First-principles data

r2SCAN run on SnGeSi₆ (P4̄2m) finished: cell volume (8 atoms) = 176.5 Å³, volume per atom = 22.07 Å³
r2SCAN run on Li2LaMg12InS16 (P4/mmm) finished: volume of the unit cell = 587.5 Å³, number of formula units Z = 1
PET-MAD-S 1.6 (machine-learned potential) run on CsAcS₂ (R3m) finished: cell volume (hexagonal axes, 12 atoms) = 417.0 Å³
PBEsol run on Ba₂PtAu (Amm2) finished: volume of the unit cell (Z = 2) = 239.4 Å³
PET-OMat-S (machine-learned potential) run on rock salt europium sulfide finished: conventional cell volume = 202.3 Å³, number of atoms in the cell = 8
r2SCAN+rVV10 run on SrHf₄N₆ (Cmcm) finished: unit cell volume (44 atoms) = 569.8 Å³
optPBE-vdW run on 3R-molybdenum diselenide finished: unit cell volume (hexagonal axes, Z = 3) = 194.9 Å³
rVV10 run on TaMo₃Se₄S₂Te₂ (Cm) finished: cell volume = 536.7 Å³, number of formula units Z = 2
HSE06 run on AgHg₂InTe₄ (I4̄2m) finished: cell volume (16 atoms) = 556.5 Å³, volume per atom = 34.78 Å³
SevenNet-0 (machine-learned potential) run on Ti₂NbTa₂C₅ (C2/m) finished: volume of the unit cell = 217.5 Å³, number of atoms in the cell = 20
r2SCAN run on La₂FeNiSi₂ (Pccm) finished: volume of the conventional unit cell (12 atoms) = 243.2 Å³
SevenNet-0 (machine-learned potential) run on Eu₂SnSeTe₂ (Imm2) finished: unit cell volume = 400.0 Å³, number of atoms in the cell = 12
r2SCAN run on Cs3PrN2 (P-1) finished: unit cell volume (48 atoms) = 2772 Å³, volume per atom = 57.76 Å³
r2SCAN run on CdZn3S2Se2 (Cm) finished: unit cell volume (16 atoms) = 360.1 Å³
r2SCAN+rVV10 run on C₈H₉BrN₂O (P2₁) finished: unit-cell volume (Z = 2) = 412.9 Å³
r2SCAN+rVV10 run on FeMo₂Te₄ (P1) finished: unit-cell volume (Z = 2) = 349.2 Å³
PBEsol run on RbK₃Cl₈ (P1) finished: volume of the conventional unit cell = 386.0 Å³, number of atoms in the cell = 12
PET-MAD-S 1.6 (machine-learned potential) run on Cd2AsP3 (C2) finished: volume of the conventional unit cell (12 atoms) = 279.6 Å³
r2SCAN run on Eu4MgTi3O12 (P-1) finished: unit cell volume = 235.0 Å³, number of formula units Z = 1
B3LYP run on SrMg₃₁Ge₁₆ (I4̄3m) finished: cell volume (Z = 2) = 2159 Å³, volume per atom = 22.49 Å³
r2SCAN run on Hf₃VRu₄ (P4/mmm) finished: unit cell volume = 128.2 Å³, number of formula units Z = 1
SevenNet-0 (machine-learned potential) run on RbCdYF₆ (P312) finished: unit-cell volume = 191.3 Å³, number of atoms in the cell = 9, volume per atom = 21.26 Å³
PBEsol run on La₃Ni₂Ge₂ (Immm) finished: unit cell volume (Z = 2) = 318.6 Å³
CHGNet 0.3.0 (machine-learned potential) run on Hg2TeS (R-3m) finished: unit cell volume (hexagonal axes, 12 atoms) = 306.9 Å³